{"compound": "brown phase BaNd2CuO5", "method": "r2SCAN", "root mean square atomic displacement (Ba, ∥ c, 298 K) [angstrom]": 0.085, "rms thermal displacement of Ba atoms normal to the c axis at 298 K [angstrom]": 0.088, "root mean square atomic displacement (Nd, ∥ c, 298 K) [angstrom]": 0.068, "rms thermal displacement of Nd atoms normal to the c axis at 298 K [angstrom]": 0.061, "root mean square atomic displacement (Cu, ∥ c, 298 K) [angstrom]": 0.057, "rms thermal displacement of Cu atoms normal to the c axis at 298 K [angstrom]": 0.070}
{"compound": "Y4RhIn", "space_group": "C2/c", "method": "r2SCAN", "nearest-neighbour Y–Rh distance [angstrom]": 2.81, "nearest-neighbour Y–In distance [angstrom]": 3.20}